First-principles data

Formula & Symmetry & Case & observed & Functional & Remark & Result \\
\hline
Fe1 P2 Zr6 & P-62m & - & - & r²SCAN & - & states at the Fermi level 0.67 per eV per atom \\
Ba4Fe2PtO10 & Cmce & - & - & r²SCAN+U & - & electrons per atom (filled shells, Ba 5p) 5.9; band centre from the valence band top (filled shells, Ba 5p) -11.41 eV; electrons per atom (filled shells, Fe 3d) 5.7; band centre from the valence band top (filled shells, Fe 3d) -5.87 eV; electrons per atom (filled shells, Pt 5d) 7.6; band centre from the valence band top (filled shells, Pt 5d) -4.12 eV \\
ordered BaTe0.5Se0.5 & R3m & - & - & r²SCAN+rVV10 & - & mean Bader basin volume (Ba) 29.7 Å³; mean Bader basin volume (Te) 52.8 Å³; mean Bader basin volume (Se) 45.7 Å³ \\
Cu1 Gd1 La1 O6 Ti1 & P21/m & - & - & r²SCAN+U & - & density 6.90 g/cm³; energy above competing phases 19 meV/atom \\
Al2 Dy1 Fe3 & P6/mmm & - & - & PBE & - & volume 15 Å³ per atom \\
Ge2 Mg1 Mn1 O6 & C2/c & at 300 K & - & r²SCAN+U & - & median free path (heat carriers) 48 nm; median speed (heat carriers) 3.4 km/s; median lifetime (heat carriers) 12 ps \\
CaAg(SO4)2 & P-1 & - & - & r²SCAN shifted to the HSE06 gap & - & refractive index at 589 nm (at 32° from b) 1.67; refractive index at 589 nm (at 35° from c) 2.20; refractive index at 589 nm (along a) 3.39 \\
Am(SO4)2·4H2O & Fddd & - & - & r²SCAN+rVV10 & - & field gradient Vzz (S) -1.75 ×10²¹ V/m²; field gradient's asymmetry (S) 0.67; quadrupole coupling size (S) 2.93 MHz; highest NQR line (S) 1.57 MHz \\
Ia-3d Y3Al5O12(110) on P-4m2 InGaAs2(112) [zincblende (110)] & - & - & - & r²SCAN+rVV10 & - & shortest distance across 2.01 Å \\
K3 Sc3 Se8 Zr1 & R-3m & - & - & HSE06 & - & calculated least direct gap 1.86 eV; calculated band gap with spin-orbit coupling 1.69 eV; calculated least direct gap with spin-orbit coupling 1.69 eV \\
Ni1 Pt1 & Pmmn & - & - & r²SCAN & - & states at Fermi level with spin-orbit coupling 1.14 per eV per atom; cohesive energy with spin-orbit coupling 4.92 eV/atom \\
Bi2 F8 Ra1 & C2/m & - & - & r²SCAN & - & electron mass (normal to the ab plane) 0.57 m_e; electron mass (along b) 1.7 m_e; electron mass (along a) 3.5 m_e \\
Ga1 In2 Mn1 O6 & P-6m2 & transition: Néel & - & HSE06 fit to orders & - & Curie-Weiss temperature by the fit to orders in HSE06 -556 K \\
Co1 Ge1 N1 O1 & P4/mmm & - & - & r²SCAN + SOC & - & orbital moments (spins along c, Co) 0.045 μB; orbital moments (spins along [110], Co) 0.090 μB \\
C4 Ti2 V3 & C2/m & (001) slab & - & r²SCAN & - & surface energy 2.4 J/m² \\
CsZnScTe3 & Cmcm & - & - & r²SCAN+rVV10 & - & energy above hull 0.0 meV/atom; cohesive energy 3.56 eV/atom; density 5.19 g/cm³; formation energy with spin-orbit coupling -1.192 eV/atom \\
Al8 Ga7 Ge1 Sb16 & P1 & - & - & HSEsol & - & net magnetic moment 0.0 μB per atom \\
TlYHgF6 & P312 & - & - & r²SCAN & - & hole mass (in the ab plane) 2.0 m_e; hole mass (along c) 2.2 m_e \\
Fe6Ga2B & Fm-3m & - & - & r²SCAN & - & largest atomic moment 2.46 μB; magnetisation 1.61 T; size of the spin polarisation at Fermi level 60 %; lead of parallel spins over the best other order 126 meV per magnetic atom \\
Al1 Sb2 Ti5 & I4/mcm & - & - & r²SCAN & - & density 5.95 g/cm³; energy above competing phases -33 meV/atom; cohesive energy 4.58 eV/atom; states at Fermi level 0.69 per eV per atom \\
Na2NpCl5 & Cmcm & - & - & r²SCAN+rVV10 shifted to the HSE06 gap & - & refractive index at 589 nm (along a) 1.61; refractive index at 589 nm (along b) 1.61; refractive index at 589 nm (along c) 1.65 \\
Sn12Ge29Si9Te50 glass & - & - & - & r²SCAN+rVV10 & a learned potential made the glass & harmonic heat capacity (500 K) 0.241 J/(g K); harmonic heat capacity (600 K) 0.243 J/(g K) \\
A15 trichromium silicide & - & - & formation enthalpy -140 kJ/mol (298 K) & BEEF-vdW, with its ensemble's spread & - & formation energy -0.3 eV per atom \\
Pa1 Pb2 S6 Y1 & R3 & - & - & r²SCAN+rVV10 & - & formation energy -1.5 eV per atom \\